Compound, Symmetry, Method, Volume of the unit cell [Å³], Number of atoms in the cell
TiV5, Cmmm, DFT (PBEsol), 162.1, 12